Computed values

* Y2In2GaN5 in R-3m, -0.75% biaxial strain in the (10-10) plane: GW (G₀W₀@HSE06) calculated band gap Eg 2.31 eV
* Ca₃La₂As₄ in #63, non-spin-polarized: r²SCAN crystal density 4.48 g/cc, E_coh 4.29 eV/atom, Fermi-level density of states 0.033 per eV per atom
* Sc₆RuIn₅ in #65: r²SCAN EFG Vzz (Ru) 3.78 ×10²¹ V/m², Ru quadrupolar asymmetry parameter ηQ 0.49, absolute value of the nuclear quadrupole coupling constant of ruthenium 42.0 MHz, highest NQR transition frequency for Ru 12.1 MHz
* SrB12H12 in P31c: r²SCAN second-order elastic constant C11 36.9 GPa, second-order elastic constant C12 16.3 GPa, second-order elastic constant C13 11.2 GPa, second-order elastic constant C33 44.1 GPa, second-order elastic constant C44 12.7 GPa, second-order elastic constant C15 -1.4 GPa
* Ca₇H₁₂I₂ in #174: r²SCAN electronic band gap at the r2SCAN level without SOC 3.68 eV
* ScCuAuGa in #216: r²SCAN real dielectric function ε1(633 nm) -14, optical dielectric constant (imaginary part, 633 nm) 25
* Ti₂NiAs₂ in #194: r²SCAN Ti 3d projected DOS at the Fermi level (states/eV per Ti atom) 0.55, Ni 3d projected DOS at the Fermi level (states/eV per Ni atom) 0.15, As 4s projected DOS at the Fermi level (states/eV per As atom) 0.003, As 4p projected DOS at the Fermi level (states/eV per As atom) 0.020
* (HfO₂)₀.₅₇₆(SiO₂)₀.₃₇₇(Ta₂O₅)₀.₀₄₇ glass: r2SCAN+rVV10 (remark: a learned potential made the glass) volumetric mass density 6.36 g/cc
* ordered Ge₀.₇₅Si₀.₂₅O₂ in #154: r²SCAN average linear thermal expansion coefficient at 300 K 7.7 10⁻⁶/K, average linear thermal expansion coefficient between 300 and 1000 K 9.3 10⁻⁶/K, full-QHA average linear expansion coefficient α at 300 K 7.9 10⁻⁶/K, mean Gruneisen coefficient γ(300 K) 0.45, isochoric temperature derivative of pressure at 300 K 0.94 MPa/K, zero-point lattice expansion ΔV/V 0.79 % of volume
* K₃CaCr₂O₈H in #12: r2SCAN+U me*[100] 5.7 m_e, me* along b 13 m_e
* GaMo₄Te₄Se₄ in #216: r²SCAN depth of the opposite-spin VBM below the overall VBM 0.01 eV, absolute difference between majority- and minority-spin CBM energies 0.83 eV
* AgBSe₂ in #33: r²SCAN second-order elastic constant C11 106 GPa, second-order elastic constant C12 65.0 GPa, second-order elastic constant C13 57.2 GPa, second-order elastic constant C22 122 GPa, second-order elastic constant C23 60.7 GPa, second-order elastic constant C33 116 GPa
* CaLa₂H₈ in #71: r²SCAN m*h,a 0.26 m_e, hole effective mass along the b axis 0.78 m_e, hole effective mass along [001] 0.89 m_e
* Ba₂LaSbO₆ in #148, La-site vacancy (V(La)), Δμ at the growth limit of lowest defect ΔHf: r2SCAN with HSE06 band edges defect formation energy with EF halfway between the VBM and CBM -0.57 eV
* hexagonal La₂O₃, V(O) migration, q = +2: HSE (remark: not checked against measurements) barrier height for a single migration step of 3.14 Å (second-shortest distance) 0.44 eV
* FeSbSe in #14, -2.4% (001) biaxial strain: r²SCAN a 6.053 angstrom, unit-cell edge length b 5.950 angstrom, unit cell dimension c 6.238 angstrom, crystal density 8.217 g/cc, avg. NN distance rNN 2.355 angstrom, minimum first-shell distance around Fe 2.288 angstrom [observed: unstrained FeSbSe (arsenopyrite type, P21/c): density = 7.65 g/cm³ (298 K, X-ray density)]